Calculated properties

Compound	Symmetry	Functional	Remark	Result
Co5Mo3	P4/mmm	MS-B86bl	not the ground state	volume of the unit cell 100.2 Å³; number of formula units Z 1; volume per atom 12.52 Å³
ZnIn7Ga24N32	P-43m	r²SCANh	-	unit-cell volume (64 atoms) 777.6 Å³
AuTaF6	P4_2/mcm	mBEEF	-	unit-cell volume 251.3 Å³; number of formula units Z 2
SrLaNiRuO6	Cm	r²SCAN	-	cell volume V 241.2 Å³; number of formula units Z 2; volume per atom 12.06 Å³
K2BiCu4O8	P2/c	r²SCAN	-	unit-cell volume (30 atoms) 429.6 Å³
HfO2	Pca21	GGA-PBE	-	conventional cell volume (12 atoms) 136.9 Å³
RuPt2	P-3m1	GGA-PBEsol	-	conventional cell volume (Z = 1) 43.34 Å³
1T-tin diselenide	P-3m1	HSEsol	-	cell volume 79.23 Å³; number of atoms in the cell 3
MgZn3SSe3	Pmm2	r²SCAN	-	volume of the unit cell 181.8 Å³; number of formula units Z 1
La2SnGe	Pm	SevenNet-l3i5 (machine-learned potential)	-	unit cell volume 118.8 Å³; number of atoms in the cell 4
BaAu2SiS4	I222	r²SCAN+rVV10	-	cell volume 383.8 Å³; number of formula units Z 2; volume per atom 23.99 Å³
Ra2SmBiO6	Fm-3m	r²SCAN	-	cell volume V 677.6 Å³; number of atoms in the cell 40
NbGe3	Pm-3n	PET-OMat-S (machine-learned potential)	-	unit-cell volume 137.8 Å³; number of atoms in the cell 8
InNbP2I2	P2/m	PBE+D3(BJ)	-	cell volume (Z = 1) 155.2 Å³; volume per atom 25.86 Å³
ScPdGe	P-62m	r²SCAN+rVV10	-	cell volume V 152.3 Å³; number of formula units Z 3
Hf2TiO6	C2/c	GGA-PBE	-	unit cell volume (Z = 4) 400.7 Å³
Sr2Ca2P2O	I4/mmm	r²SCAN+rVV10	-	unit-cell volume 325.4 Å³; number of atoms in the cell 14; volume per atom 23.24 Å³
GdCoPb3	Fmm2	GGA-PBEsol	-	unit-cell volume (Z = 4) 499.5 Å³
Th2CO	R-3m	r²SCAN	-	cell volume V (hexagonal axes) 213.4 Å³; number of formula units Z 3; volume per atom 17.78 Å³
NbTiSi2	Amm2	PET-MAD-S 1.6 (machine-learned potential)	-	volume of the conventional unit cell (Z = 2) 119.8 Å³; volume per atom 14.97 Å³
Mg2AgAu	Fm-3m	PW91	-	unit-cell volume (16 atoms) 290.2 Å³
BaYCuTe3	Cmcm	r²SCAN	-	unit cell volume (24 atoms) 757.0 Å³
ZrTiSe4	P-4m2	MACE-MPA-0 (machine-learned potential)	-	unit cell volume 136.3 Å³; number of formula units Z 1
HfAuB4	P6/mmm	mBEEF	-	cell volume V (Z = 1) 60.69 Å³
CrRhO4	I4_1md	r²SCAN+U	-	cell volume (Z = 4) 239.8 Å³
BaCuCoAs2	I-4m2	PET-OMat-S (machine-learned potential)	-	unit cell volume (Z = 2) 207.9 Å³
GeSi7	P-4m2	revPBE	-	volume of the conventional unit cell 168.8 Å³; number of atoms in the cell 8
Ca3Al2Sn2	Immm	r²SCAN	-	conventional cell volume (Z = 2) 394.5 Å³; volume per atom 28.18 Å³
MgAl2GeN4	Pmn2_1	r²SCAN	-	cell volume V (Z = 2) 176.6 Å³; volume per atom 11.04 Å³
Ba2LaCu2InO7	Pmm2	GGA-PBEsol	-	unit cell volume (13 atoms) 188.5 Å³
Sr2MgTeO6	C2/m	r²SCAN	-	unit-cell volume (Z = 4) 497.6 Å³
La2GaTe	Cmcm	r²SCAN	-	conventional cell volume (Z = 4) 505.0 Å³